- Ba2MgP2 (barium magnesium phosphide) [Cmc21]: HSE06 + spin-orbit coupling S_a (undoped, 900 K) -464 uV/K, thermopower S (undoped, b direction, 900 K) -320 uV/K, intrinsic c-axis thermopower at 900 K -376 uV/K
- MgPtO3 (magnesium platinum oxide) [R3c]: r2SCAN + spin-orbit coupling (remark: The undoped crystal's own electrons and holes change the coefficient by 10 μV/K or more up to 10¹⁸ per cm³ at 900 K, and the second set's often at heavier doping and lower temperature too. Those values hang on the gap, and on giving electrons and holes the same relaxation time. r2SCAN usually makes a gap too narrow. HSE06 gives these bands a gap of 2.71 eV) 900 K thermoelectric power (TEP) without doping -422 uV/K
- Ca2AgSi3 (calcium silver silicide) [Fmmm]: HSE06 + spin-orbit coupling 300 K thermoelectric power (TEP) without doping -3 uV/K, 600 K thermoelectric power (TEP) without doping -6 uV/K, 900 K thermoelectric power (TEP) without doping -10 uV/K
- MoW3Se4S4 [P3m1]: r2SCAN + spin-orbit coupling (remark: The undoped crystal's own electrons and holes change the coefficient by 10 μV/K or more up to 10¹⁹ per cm³ at 900 K, and the second set's often at heavier doping and lower temperature too. Those values hang on the gap, and on giving electrons and holes the same relaxation time. r2SCAN usually makes a gap too narrow. HSE06 gives these bands a gap of 0.95 eV) 600 K thermoelectric power (TEP) without doping -199 uV/K, 900 K thermoelectric power (TEP) without doping -161 uV/K
- Ca2CdP2 [Cmc21]: r2SCAN + spin-orbit coupling S_a (undoped, 900 K) -248 uV/K, thermopower S (undoped, b direction, 900 K) 138 uV/K
- LaBiO4 (lanthanum bismuth oxide) [C2/c]: r2SCAN + spin-orbit coupling (remark: The undoped crystal's own electrons and holes change the coefficient by 10 μV/K or more up to 10¹⁸ per cm³ at 900 K, and the second set's often at heavier doping and lower temperature too. Those values hang on the gap, and on giving electrons and holes the same relaxation time. r2SCAN usually makes a gap too narrow. HSE06 gives these bands a gap of 2.49 eV) Seebeck coefficient along the maximum-conductivity direction at zero doping and T = 900 K -756 uV/K, Seebeck coeff. (intrinsic, 2nd most conductive direction, 900 K) -706 uV/K, thermopower S at 900 K (undoped, direction of third-highest electrical conductivity) -709 uV/K
- Au2BaGeSe2S2 [C2]: r2SCAN + spin-orbit coupling (remark: The undoped crystal's own electrons and holes change the coefficient by 10 μV/K or more up to 10¹⁸ per cm³ at 900 K, and the second set's often at heavier doping and lower temperature too. Those values hang on the gap, and on giving electrons and holes the same relaxation time. r2SCAN usually makes a gap too narrow. HSE06 gives these bands a gap of 1.38 eV) 600 K thermoelectric power (TEP) without doping -105 uV/K, 900 K thermoelectric power (TEP) without doping -66 uV/K
- tin monosulfide [P-1]: r2SCAN + spin-orbit coupling (remark: The undoped crystal's own electrons and holes change the coefficient by 10 μV/K or more up to 10¹⁸ per cm³ at 900 K, and the second set's often at heavier doping and lower temperature too. Those values hang on the gap, and on giving electrons and holes the same relaxation time. r2SCAN usually makes a gap too narrow. HSE06 gives these bands a gap of 0.99 eV) 600 K thermoelectric power (TEP) without doping -168 uV/K, 900 K thermoelectric power (TEP) without doping -168 uV/K
- La3SnO6 [Cmc21]: r2SCAN + spin-orbit coupling (remark: The undoped crystal's own electrons and holes change the coefficient by 10 μV/K or more up to 10²⁰ per cm³ at 300 K, up to 10²⁰ at 600 K and up to 10²¹ at 900 K, and the second set's often at heavier doping and lower temperature too. Those values, of which some even have their sign reversed, hang on the overlap, and on giving electrons and holes the same relaxation time. r2SCAN can close a real gap. HSE06 gives these bands no gap) 300 K thermoelectric power (TEP) without doping 0 uV/K, 600 K thermoelectric power (TEP) without doping 1 uV/K, 900 K thermoelectric power (TEP) without doping 1 uV/K
- Cd2Zn2Te3Se [C2]: HSE06 + spin-orbit coupling Seebeck coefficient along the maximum-conductivity direction at zero doping and T = 900 K -515 uV/K, Seebeck coeff. (intrinsic, 2nd most conductive direction, 900 K) -569 uV/K, thermopower S at 900 K (undoped, direction of third-highest electrical conductivity) -616 uV/K
- Ga5P3Se3 [Pmm2]: HSE06 + spin-orbit coupling S_a (undoped, 900 K) -246 uV/K, thermopower S (undoped, b direction, 900 K) -1068 uV/K, intrinsic c-axis thermopower at 900 K -767 uV/K
- monoclinic indium monoselenide: HSE06 + spin-orbit coupling Seebeck coefficient along the maximum-conductivity direction at zero doping and T = 900 K -201 uV/K, Seebeck coeff. (intrinsic, 2nd most conductive direction, 900 K) -145 uV/K, thermopower S at 900 K (undoped, direction of third-highest electrical conductivity) -294 uV/K
- AsSeI [P21/c]: r2SCAN + spin-orbit coupling Seebeck coefficient along the maximum-conductivity direction at zero doping and T = 900 K -525 uV/K, thermopower S at 900 K (undoped, direction of third-highest electrical conductivity) -322 uV/K
- CuYBaSeS2 [Cmcm]: r2SCAN + spin-orbit coupling 900 K thermoelectric power (TEP) without doping -319 uV/K
- skutterudite Fe4CeP12: r2SCAN + spin-orbit coupling (remark: The undoped crystal's own electrons and holes change the coefficient by 10 μV/K or more up to 10¹⁹ per cm³ at 600 K and up to 10²⁰ at 900 K, and the second set's often at heavier doping and lower temperature too. Those values hang on the gap, and on giving electrons and holes the same relaxation time. r2SCAN usually makes a gap too narrow) 300 K thermoelectric power (TEP) without doping 781 uV/K, 600 K thermoelectric power (TEP) without doping 427 uV/K, 900 K thermoelectric power (TEP) without doping 310 uV/K
- Pd3Bi2S2 (palladium bismuth sulfide) [C2/m]: r2SCAN + spin-orbit coupling (remark: The undoped crystal's own electrons and holes change the coefficient by 10 μV/K or more up to 10²¹ per cm³ at 300 K, up to 10²¹ at 600 K and up to 10²¹ at 900 K, and the second set's often at heavier doping and lower temperature too. Those values, of which some even have their sign reversed, hang on the overlap, and on giving electrons and holes the same relaxation time. r2SCAN can close a real gap. HSE06 gives these bands no gap) 300 K thermoelectric power (TEP) without doping -6 uV/K, 600 K thermoelectric power (TEP) without doping -12 uV/K, 900 K thermoelectric power (TEP) without doping -15 uV/K